DFT results

DFT-r2SCAN gives tetragonal RbSmGaH7 [I4/mmm, tetragonal] a unit cell volume (40 atoms) of 666.4 Å³. DFT-r2SCAN predicts that slawsonite (SrAl2Si2O8) has a volume of the unit cell of 697.8 Å³ and a number of atoms in the cell of 52. HISS predicts that FeB [P-6m2] has a unit cell volume (Z = 1) of 15.35 Å³. r2SCAN+U gives tetragonal CuMg14NiO16 [P4/mmm, tetragonal] a volume of the unit cell of 297.3 Å³ and a number of atoms in the cell of 32. rev-vdW-DF2 predicts that monoclinic Se2S [C2, monoclinic] (remark: doubtful: it relaxed to a cell whose proportions differ from the given one's by over 8%) has a unit cell volume (Z = 2) of 147.2 Å³. r2SCAN+rVV10 gives Rb2ZrO3 [Cmcm] a unit cell volume (Z = 4) of 460.6 Å³ and a volume per atom of 19.19 Å³. CHGNet 0.3.0 (machine-learned potential) gives monoclinic TiTaO4 [C2/m, monoclinic] a cell volume V (24 atoms) of 316.3 Å³ and a volume per atom of 13.18 Å³. DFT-PBEsol gives Cs2FeF5 [P4/mmm] a cell volume V of 170.8 Å³, a number of formula units Z of 1 and a volume per atom of 21.34 Å³. r2SCAN+rVV10 gives tetragonal Y4BiTe7 [P-4m2, tetragonal] a cell volume (Z = 1) of 348.5 Å³. DFT-PBEsol predicts that tetragonal FeZn [P4/mmm, tetragonal] has a cell volume V of 24.19 Å³, a number of formula units Z of 1 and a volume per atom of 12.10 Å³. DFT-PBEsol gives NiWO4 [P2/c] (remark: not the ground state) a conventional cell volume (Z = 2) of 124.7 Å³. r2SCAN+U predicts that monoclinic Bi2FeCrO6 [C2/m, monoclinic] has a unit cell volume of 552.4 Å³ and a number of formula units Z of 4.